| crystal | space group | system | functional | min. optical phonon freq. at Γ (imag. as negative) [cm⁻¹] |
|---|---|---|---|---|
| orthorhombic O4PdSr2 | Cmmm, no. 65 | - | DFT-PBEsol | 93.66 |
| rhombohedral Bi2GeSeTe3 | R3m, no. 160 | (11-20) biaxial strain, ε = +3.6% | GFN1-xTB (tight binding) | 25.05 |